DFT results

SevenNet-l3i5 (machine-learned potential) predicts that Co4 Ni4 Pt1 (space group I4/mmm) (uniaxial strain ∥ [100]: -2.4%) has an energy relative to the unstrained cell of 6.067 meV/atom and a uniaxial stress, positive in tension of -7.276 GPa.

r²SCAN+rVV10 gives In2TeSe (space group I41/amd) a colour CIELAB (L*) of 63, a colour CIELAB (a*) of -6, a colour CIELAB (b*) of -22 and a colour CIELAB (C*) of 23.

r²SCAN gives In9 K1 Ni2 (space group P6/mmm) an elastic constant (C11) of 89.7 GPa, an elastic constant (C12) of 42.1 GPa, an elastic constant (C13) of 26.5 GPa, an elastic constant (C33) of 89.9 GPa and an elastic constant (C44) of 21.8 GPa.

r²SCAN with HSE06 band edges predicts that an YPt<sub>2</sub>/diamond(110) Schottky contact (remark: this method failed its lab check) has an electron barrier of 4.09 eV and a hole barrier of 1.21 eV.

HSE predicts that Ag2 As1 F5 O1 (space group Imm2) ((001) in-plane biaxial strain of -1%) has a lattice constant a of 6.286 Å, a lattice constant b of 7.768 Å, a lattice constant c of 6.545 Å, a density of 4.174 g/cm³, a mean distance to the nearest neighbour of 1.852 Å and a shortest distance from F to its first shell of neighbours of 1.766 Å.

r²SCAN+rVV10 predicts that montroydite (HgO) (space group Pnma) has a nearest neighbours (Hg–O) of 2.03 Å.

r²SCAN gives P1 Pd3 Sn2 (space group Cmc2<sub>1</sub>) a plasma frequency of 3.74 eV, a rms Fermi velocity of 5.74 ×10⁵ m/s, a resistivity times mean free path of 21.9 ×10⁻¹⁶ Ω m², a lowest plasma frequency of 3.63 eV, a highest plasma frequency of 3.95 eV and a resistivity times mean free path along best axis of 20.5 ×10⁻¹⁶ Ω m².

r²SCAN gives Ca2 Pd1 Zn1 (space group P4/mmm) a plasma frequency of 5.82 eV, a rms Fermi velocity of 6.82 ×10⁵ m/s, a resistivity times mean free path of 10.8 ×10⁻¹⁶ Ω m², a lowest plasma frequency of 4.85 eV, a highest plasma frequency of 6.26 eV and a resistivity times mean free path along best axis of 9.87 ×10⁻¹⁶ Ω m².

r²SCAN predicts that Al2 Pd5 Sc1 Y2 (space group P4/mbm) has a resistivity times mean free path along worst axis of 16.7 ×10⁻¹⁶ Ω m².

r²SCAN predicts that CaTa2N4 (space group Cmcm) has a nearest neighbours (Ta–N) of 1.97 Å and a nearest neighbours (Ca–N) of 2.35 Å.

r²SCAN gives Pd3 S4 (space group Fd-3m) a states at the Fermi level per eV per atom of its element (Pd 4d) of 0.25 and a states at the Fermi level per eV per atom of its element (S 3p) of 0.26.

r²SCAN+rVV10 predicts that K1 P1 Pd1 S4 (space group P4<sub>2</sub>/mnm) has an elastic constant (C11) of 35.6 GPa, an elastic constant (C12) of 30.6 GPa, an elastic constant (C13) of 9.5 GPa, an elastic constant (C33) of 22.9 GPa, an elastic constant (C44) of 3.8 GPa and an elastic constant (C66) of 26.9 GPa.

r²SCAN with HSE06 band edges predicts that interstitial Hf in HfZrO4 (space group P21) (remark: further charges may be stable) has a transition level above valence band (+4/+3) of 3.46 eV, a transition level below conduction band (+4/+3) of 2.25 eV, a transition level above valence band (+3/+2) of 3.82 eV, a transition level below conduction band (+3/+2) of 1.89 eV, a transition level above valence band (+2/+1) of 4.14 eV and a transition level below conduction band (+2/+1) of 1.56 eV.

r²SCAN predicts that O5 Si1 Y2 (space group Pnma) has a nearest neighbours (Si–O) of 1.63 Å and a nearest neighbours (Y–O) of 2.23 Å.

r²SCAN+rVV10 with HSE06 band edges predicts that rock-salt NbN(100)/GaSb(100) (remark: this method failed a lab check: a barrier's change between two metals on one substrate) has an electron barrier of 0.709 eV and a hole barrier of -0.0944 eV.

r²SCAN predicts that Hg1 Mg1 Na1 Sb1 (space group F-43m) has a formation energy of -0.37 eV/atom.